DFT results

HSE06 predicts that Cd on N's site in CdCN2 (space group R-3m) (remark: further charges may be stable) has a (3+/1+) charge transition level above the VBM of 1.00 eV, a (3+/1+) charge transition level below the CBM of 2.63 eV, a (1+/0) charge transition level above the VBM of 2.09 eV, a (1+/0) charge transition level below the CBM of 1.54 eV, a (0/1−) charge transition level above the VBM of 2.17 eV and a (0/1−) charge transition level below the CBM of 1.46 eV.
HSE06 predicts that substitutional lanthanum on the zirconium site in zircon-type ZrSiO4 has a (1+/0) charge transition level above the VBM of 0.15 eV, a (1+/0) charge transition level below the CBM of 6.31 eV, a (0/1−) charge transition level above the VBM of 0.48 eV and a (0/1−) charge transition level below the CBM of 5.97 eV.
HSE06 predicts that substitutional tungsten on the indium site adjacent to a hydrogen interstitial defect in bixbyite In2O3 (space group #206) has a (4+/3+) charge transition level above the VBM of 2.07 eV and a (4+/3+) charge transition level below the CBM of 0.53 eV.
r2SCAN with HSE06 band edges predicts that substitutional nitrogen on the oxygen site in BaZrO3 (space group #167) (remark: further charges may be stable) has a (3+/2+) charge transition level above the VBM of 1.32 eV and a (3+/2+) charge transition level below the CBM of 3.38 eV.